First-principles data

Task: estimate the r²SCAN + spin-orbit coupling result for electrons in Cd2ZnSe2S (Cmc21).
Answer: Seebeck coefficient at 600 K (doping 1e+18 per cm³) -328 μV/K, Seebeck coefficient at 600 K (doping 1e+19 per cm³) -149 μV/K and Seebeck coefficient at 600 K (doping 1e+20 per cm³) -46 μV/K

Task: estimate the r²SCAN + spin-orbit coupling result for electrons in Rb2LiDyBr6 (Fm-3m).
Answer: Seebeck coefficient at 600 K (doping 1e+18 per cm³) -726 μV/K, Seebeck coefficient at 600 K (doping 1e+19 per cm³) -528 μV/K, Seebeck coefficient at 600 K (doping 1e+20 per cm³) -333 μV/K and Seebeck coefficient at 600 K (doping 1e+21 per cm³) -154 μV/K

Task: estimate the HSE06 + spin-orbit coupling result for electrons in Mg2Ga2S5 (P-3m1).
Answer: Seebeck coefficient at 600 K (doping 1e+18 per cm³) -412 μV/K, Seebeck coefficient at 600 K (doping 1e+19 per cm³) -222 μV/K and Seebeck coefficient at 600 K (doping 1e+20 per cm³) -82 μV/K

Task: estimate the r²SCAN + spin-orbit coupling result for conduction electrons in La2PtO4 (Cmce, #64) (remark: The undoped crystal's own electrons and holes change the coefficient by 10 μV/K or more up to 10¹⁸ per cm³ at 600 K and up to 10¹⁹ at 900 K, and the second set's often at heavier doping and lower temperature too. Those values hang on the gap, and on giving electrons and holes the same relaxation time. r2SCAN usually makes a gap too narrow. HSE06 gives these bands a gap of 1.76 eV).
Answer: Seebeck coefficient at 600 K (doping 1e+18 per cm³) -524 μV/K, Seebeck coefficient at 600 K (doping 1e+19 per cm³) -509 μV/K, Seebeck coefficient at 600 K (doping 1e+20 per cm³) -312 μV/K and Seebeck coefficient at 600 K (doping 1e+21 per cm³) -103 μV/K